Calculations on Cd<sub>2</sub>SiTe<sub>2</sub>Se<sub>2</sub> (space group C2, monoclinic) with r²SCAN+rVV10 yield a volume of the unit cell of 407.8 Å³ and a number of formula units Z of 2.